AlB2-type ScB2, under an applied pressure of 20 GPa / DFT-PBEsol / change in volume: -8.177 %
A7 Sb, under an applied pressure of 1.5 GPa / DFT-PBEsol / change in volume: -3.223 %
D022 Al3Ta in I4/mmm, under an applied pressure of 9 GPa / DFT-PBEsol / change in volume: -5.613 %
cristobalite-like BPO4, under an applied pressure of 16 GPa / DFT-PBEsol / change in volume: -18.87 %
NaZnSb in P4/nmm, at 1 GPa / DFT-PBEsol / change in volume: -2.794 %
CdCN2 in R-3m, under an applied pressure of 5 GPa / DFT-PBEsol / change in volume: -4.834 %
magnesite (MgCO3) in R-3c, at 9 GPa / DFT-PBEsol / change in volume: -6.736 %
hcp Ru, under an applied pressure of 3 GPa / DFT-PBEsol / change in volume: -0.838 %